Task: estimate the DFT (PBE) result for RhCo2 (P-6m2).
Answer: cell volume V 146.8 Å³ and number of atoms in the cell 12

Q: What does r2SCAN+rVV10 give for Li2AgAs (Cmcm)?
A: The cell volume V is 280.2 Å³ and the number of formula units Z is 4.

Task: estimate the DFT-LDA result for cubic Cu3N.
Answer: cell volume V (4 atoms) 52.04 Å³

Task: estimate the r2SCANh result for CaY2HfSe6 (C2/m, no. 12).
Answer: cell volume V (Z = 2) 572.0 Å³

Q: What does PET-OMat-S (machine-learned potential) give for SnSiC2 (P63mc, no. 186)?
A: The cell volume V is 107.0 Å³ and the number of formula units Z is 2.

Q: What does rMS-RPBEl give for Be5Sc (P6/mmm, no. 191)?
A: The cell volume V (Z = 1) is 64.24 Å³.

Task: estimate the DFT (r2SCAN) result for Ti2Ru2Rh2Ga3 (I4/mmm, no. 139).
Answer: cell volume V (18 atoms) 255.2 Å³

Task: estimate the DFT (r2SCAN) result for ZnIn2GeN4 (Fmm2, no. 42).
Answer: cell volume V 429.7 Å³ and number of formula units Z 4

Q: What does MACE-MPA-0 (machine-learned potential) give for LaZrCo2Ge2 (P-3m1)?
A: The cell volume V (Z = 1) is 111.7 Å³ and the volume per atom is 18.62 Å³.

Q: What does DFT (r2SCAN) give for Mn3Zn11 (Immm, no. 71)?
A: The cell volume V is 411.0 Å³ and the number of atoms in the cell is 28.

Q: What does r2SCAN+rVV10 give for Ge2BrCl3 (C2/m, no. 12)?
A: The cell volume V is 682.1 Å³ and the number of formula units Z is 4.

Q: What does HSE06+D3(BJ) give for C4N5S3 (P-1, no. 2)?
A: The cell volume V is 325.0 Å³ and the number of atoms in the cell is 24.

Task: estimate the r2SCAN+rVV10 result for Bi2GeS5 (P21/c, no. 14).
Answer: cell volume V (32 atoms) 789.4 Å³ and volume per atom 24.67 Å³

Q: What does DFT-LDA give for RbHg2GaTe4 (I222, no. 23)?
A: The cell volume V (16 atoms) is 536.9 Å³ and the volume per atom is 33.56 Å³.

Q: What does MS0 give for In2Ga4AsP3BiSb (C2, no. 5)?
A: The cell volume V is 614.5 Å³ and the number of atoms in the cell is 24.

Q: What does PET-OMat-S (machine-learned potential) give for ilmenite (TiFeO3)?
A: The cell volume V (hexagonal axes, Z = 6) is 327.7 Å³.

Task: estimate the DFT (PBEsol) result for cubic InN.
Answer: cell volume V (8 atoms) 126.4 Å³

Task: estimate the DFT (PBE) result for SnSi5Ge5C (Cm, no. 8).
Answer: cell volume V (24 atoms) 503.6 Å³ and volume per atom 20.98 Å³

Task: estimate the DFT (r2SCAN) result for MnCo4Sn (F-43m, no. 216).
Answer: cell volume V 315.8 Å³ and number of atoms in the cell 24

Task: estimate the PBE+U result for Eu3Co5Ni3Zn4 (P63mc, no. 186).
Answer: cell volume V 492.3 Å³ and number of formula units Z 2

Task: estimate the DFT (r2SCAN) result for ZnS2O7 (P-1).
Answer: cell volume V 264.8 Å³ and number of atoms in the cell 20

Q: What does DFT (PBEsol) give for TaNbPd10 (C2/m, no. 12)?
A: The cell volume V is 356.6 Å³ and the number of formula units Z is 2.

Task: estimate the DFT (r2SCAN) result for CsTlPbF6 (P312, no. 149).
Answer: cell volume V (Z = 1) 211.3 Å³

Task: estimate the DFT (r2SCAN) result for Ti16Fe15Bi (Fm-3m, no. 225).
Answer: cell volume V 1809 Å³ and number of atoms in the cell 128

Task: estimate the DFT (r2SCAN) result for LiAuO2 (I4122, no. 98).
Answer: cell volume V (Z = 4) 188.2 Å³

Q: What does SevenNet-l3i5+D3(BJ) (machine-learned potential) give for MgIn2S4 (P63mc, no. 186)?
A: The cell volume V (Z = 2) is 327.7 Å³.

Q: What does r2SCAN+rVV10 give for TlSrCuI4 (Pnma, no. 62)?
A: The cell volume V (Z = 4) is 1039 Å³ and the volume per atom is 37.11 Å³.

Task: estimate the DFT-LDA result for TiNiGe2 (Pmn21, no. 31).
Answer: cell volume V 111.0 Å³ and number of atoms in the cell 8

Task: estimate the r2SCAN+rVV10 result for ScCu2 (I4/mmm, no. 139).
Answer: cell volume V 87.96 Å³ and number of atoms in the cell 6

Q: What does DFT (r2SCAN) give for VB2 (I41/amd)?
A: The cell volume V is 93.00 Å³ and the number of formula units Z is 4.

Task: estimate the r2SCAN+rVV10 result for La6GeSb2 (Amm2, no. 38).
Answer: cell volume V 575.8 Å³ and number of formula units Z 2

Q: What does DFT (PBEsol) give for HgPbZn2Te4 (C2/m, no. 12)?
A: The cell volume V is 416.4 Å³, the number of formula units Z is 2 and the volume per atom is 26.03 Å³.